{"formula": "HfSnO₄", "sg": "Cmmm", "xc": "a calculation of effective masses (r2SCAN on HSE06's structure, without spin-orbit coupling)", "hole effective mass in the lightest direction [m_e]": 1.71, "maximum eigenvalue of the hole effective-mass tensor [m_e]": 2.11, "splitting between the top two valence bands at the VBM [eV]": 0.62, "minimum CB to CB+1 separation ΔE_min around the CBM [eV]": 1.93, "minimum splitting between the top two valence bands near the VBM [eV]": 0.52}